Computed values

Q: What does PET-MAD-S 1.6 (machine-learned potential) give for Sr3AsFBr2 (P4/mmm)?
A: The lowest ω_opt(Γ) (< 0 if imaginary) is -148.8 cm^-1.

Q: What does r2SCAN give for B2CdO6Ti (R-3)?
A: The lowest ω_opt(Γ) (< 0 if imaginary) is 146.5 cm^-1, the average high-frequency dielectric constant is 4.281, the orientationally averaged refractive index in the long-wavelength limit is 2.069 and the signed birefringence (n_ε − n_ω) is -0.185.

Q: What does r2SCAN+D3(BJ) give for alpha-beryllia (+2% strain applied along the [1-100] axis)?
A: The lowest ω_opt(Γ) (< 0 if imaginary) is 339.2 cm^-1, the average high-frequency dielectric constant is 2.949 and the orientationally averaged refractive index in the long-wavelength limit is 1.717.
Experiment gives unstrained BeO (P63mc) an electronic permittivity of 3 (optical dielectric constant) and a refractive index of 1.716 (powder, fired at 1300 C).

Task: estimate the SevenNet-l3i5 (machine-learned potential) result for Co2MoTaTi2 (Fmm2).
Answer: lowest ω_opt(Γ) (< 0 if imaginary) 99.95 cm^-1